{"compound": "HgCdAsBr", "space_group": "Pmma", "method": "r2SCAN and r2SCAN+rVV10", "clamped-ion dielectric permittivity ε(∞)": 6.27, "ε_ionic": 3.52, "refr. index": 2.50, "birefringence": 0.184, "sub-gap reflectivity R": 0.184, "high-frequency polarizability α_∞ [Å³ per formula unit]": 18.5}
{"compound": "AgAlGeS4", "space_group": "I-4, #82", "method": "r2SCAN meta-GGA", "clamped-ion dielectric permittivity ε(∞)": 5.28, "ε_ionic": 2.54, "refr. index": 2.30, "birefringence": 0.004, "sub-gap reflectivity R": 0.155, "high-frequency polarizability α_∞ [Å³ per formula unit]": 22.3}
{"compound": "Mn3Sb2O4I4", "space_group": "Cmce, #64", "method": "HSE06 hybrid DFT", "clamped-ion dielectric permittivity ε(∞)": 4.45, "refr. index": 2.11, "birefringence": 0.161, "sub-gap reflectivity R": 0.127, "high-frequency polarizability α_∞ [Å³ per formula unit]": 42.3}
{"compound": "barium hafnium oxide Ba6HfO8", "space_group": "Fm-3m, #225", "method": "HSE06 hybrid DFT", "clamped-ion dielectric permittivity ε(∞)": 3.43, "refr. index": 1.85, "birefringence": 0.000, "sub-gap reflectivity R": 0.089, "high-frequency polarizability α_∞ [Å³ per formula unit]": 33.3}
{"compound": "NiGeTeO6", "space_group": "P-31c", "method": "HSE06 hybrid DFT", "clamped-ion dielectric permittivity ε(∞)": 3.84, "refr. index": 1.96, "birefringence": 0.144, "sub-gap reflectivity R": 0.105, "high-frequency polarizability α_∞ [Å³ per formula unit]": 11.1}
{"compound": "CsAgF5", "space_group": "Immm", "method": "r2SCAN shifted to the HSE06 gap", "clamped-ion dielectric permittivity ε(∞)": 18.1, "long-wavelength refractive-index anisotropy": 5.070, "Δn(589 nm)": 1.758, "threshold energy for direct absorption of 1 per micrometer [eV]": 1.43, "calculated blueshift of the absorption onset from the bandgap [eV]": 0.06}
{"compound": "Ba2HoNbO6", "space_group": "Fm-3m", "method": "HSE06 hybrid DFT", "clamped-ion dielectric permittivity ε(∞)": 4.22, "refr. index": 2.05, "birefringence": 0.000, "sub-gap reflectivity R": 0.119, "high-frequency polarizability α_∞ [Å³ per formula unit]": 18.6}
{"compound": "pyrochlore calcium pyrotantalate", "method": "r2SCAN meta-GGA", "clamped-ion dielectric permittivity ε(∞)": 4.48, "lowest zone-center optical phonon frequency [1/cm]": 53, "highest Γ-point phonon frequency including LO–TO splitting [1/cm]": 910}